Computed values

cubic CsK2As (space group #225) by r2SCAN+rVV10 → volume of the conventional unit cell 548.0 Å³, number of formula units Z 4, volume per atom 34.25 Å³
tetragonal Ti4NiAg (space group #123) by r2SCAN+rVV10 → volume of the conventional unit cell 93.81 Å³, number of atoms in the cell 6
rhombohedral CaZrN2 (space group #166) by DFT-r2SCAN → volume of the conventional unit cell (hexagonal axes, Z = 3) 160.0 Å³
orthorhombic OsS2 (space group #58) by DFT-r2SCAN → volume of the conventional unit cell 93.24 Å³, number of formula units Z 2
trigonal NbC (space group #156) by DFT-PBE → volume of the conventional unit cell 136.6 Å³, number of formula units Z 5
monoclinic MgScSbO5 (space group #14) by r2SCAN+rVV10 → volume of the conventional unit cell (Z = 4) 369.6 Å³
tetragonal LaRu2As2 (space group #139) by DFT-r2SCAN → volume of the conventional unit cell 190.8 Å³, number of formula units Z 2
orthorhombic CaBi2 (space group #63) by AM05 → volume of the conventional unit cell 366.5 Å³, number of formula units Z 4